DFT-r2SCAN gives HfF4 in I4/mmm (no spin) an enthalpy of formation of -3.94 eV per atom. When HfF4 (C2/c) is measured, the formation enthalpy is -1930 kJ/mol (298 K, fluorine bomb calorimetry).
DFT-HSE06 gives the complex formed by oxygen incorporated on the phosphorus sublattice and oxygen incorporated on the phosphorus sublattice (O$_\text{P}$–O$_\text{P}$) in zincblende gallium phosphide in F$\bar{4}$3m a binding energy (positive if bound) for Fermi level at the valence band maximum of 0.00 eV and a binding energy (positive if bound) for Fermi level at the conduction band minimum of 0.26 eV.
DFT-HSE06 gives Li2(SH)(SeH) in Pmc21 a computed direct gap E$_{g}$^dir of 4.14 eV and a computed E$_{g}$^SOC of 4.12 eV.
r²SCAN with HSE06 band edges predicts that a vacant hydrogen site (Va$_\text{H}$) in Li$_{4}$CaB$_{10}$O$_{16}$(OH)$_{4}$ in Pnc2 (Wyckoff site 4c, atomic coordinates 0.32, 0.12, 0.36) (remark: further charges may be stable) has a zero-phonon line for electron capture in charge state 0 of 4.77 eV, a Franck–Condon shift for electron capture at charge 0 of 1.41 eV, an average phonon energy ⟨ħω⟩ for electron trapping at a defect of charge 0 of 108 meV, a lower bound on the HR factor for electron capture at charge 0 of 13.1, a peak photon energy emitted if electron capture by the 0 charge state is radiative of 3.36 eV and an emission linewidth at room temperature for electron capture by the 0 charge state of 0.93 eV.
r²SCAN+rVV10 with HSE06 band edges gives lanthanum incorporated on the barium sublattice (La$_\text{Ba}$) in Ba$_{2}$GeSb$_{4}$S$_{10}$ in P4$_{2}$/mbc (remark: further charges may be stable) an E(−1/+1) - E$_{VBM}$ of 1.41 eV and an E$_{CBM}$ - E(−1/+1) of 0.45 eV.
r²SCAN+U gives NiCr2ZrO6 in R-3 an enthalpy of formation of -2.52 eV per atom.
r²SCAN with HSE06 band edges predicts that indium incorporated on the cadmium sublattice (In$_\text{Cd}$) in Na$_{14}$Cd$_{2}$O$_{9}$ in P$\bar{3}$ (in the growth regime where the defect forms most readily) has an energy of defect formation with the Fermi level at the gap centre of -0.53 eV.
DFT-HSE06 gives Na$_{2}$MgSiO$_{4}$ in Pc a computed bandgap energy of 5.72 eV.
DFT-r2SCAN gives ScNi$_{4}$Ga in F$\bar{4}$3m a CIE L* of 77, a CIELAB a* of 4, a CIELAB b* (+ yellow, − blue) of 1 and a chroma C* of 4.
DFT-r2SCAN predicts that Cu$_{2}$AuSnSe$_{4}$ in I$\bar{4}$2m has an elastic tensor component C$_{11}$ of 79.4 GPa, an elastic tensor component C$_{12}$ of 59.4 GPa, an elastic tensor component C$_{13}$ of 58.7 GPa, an elastic tensor component C$_{33}$ of 83.3 GPa, an elastic tensor component C$_{44}$ of 23.4 GPa and an elastic tensor component C$_{66}$ of 28.2 GPa.
r²SCAN with HSE06 band edges predicts that a hydrogen interstitial (H$_\text{i}$) in Be$_{2}$Si$_{2}$As$_{3}$P in C2 (in the growth regime where the defect forms most readily) has an energy of defect formation with the Fermi level at the gap centre of 1.99 eV.
r²SCAN+D3(BJ) gives anti-rutile dititanium nitride (uniaxial strain ∥ [001]: -3%) a density of electronic states g(E) within roughly 0.2 eV on either side of the Fermi level of 0.436 states/eV per atom, an E$_{strain}$ of 15.70 meV atom⁻¹ and a uniaxial stress (+ tensile, − compressive) of -14.14 GPa.
DFT-r2SCAN gives La2Th2UO10 in R-3m (element: O, face: (0 0 1)) a surface oxygen vacancy formation energy of 3.33 eV.
DFT-r2SCAN gives Ti$_{6}$NbZn$_{5}$ in Cmmm a Ti 3d partial density of states at the Fermi level per eV per Ti atom of 1.06, a Nb 4d partial density of states at the Fermi level per eV per Nb atom of 0.48 and a Zn 3d partial density of states at the Fermi level per eV per Zn atom of 0.019.
r²SCAN shifted to the HSE06 gap gives CaHAsO$_{4}$ in P2/c a RI at 589 nm (36° from the c axis) of 1.69, a refractive index n$_{b}$ at 589 nm of 1.73 and an index of refraction at 589 nm along a principal axis tilted 36° from a of 1.76. Experimentally, CaHAsO4 (weilite, P-1) has a refractive index of 1.688 (at 589 nm).
DFT-HSE06 gives SrGa$_{4}$O$_{7}$ in C2/c a computed maximum gap around the Fermi energy of 4.338 eV and a computed occupied-unoccupied gap of 4.338 eV.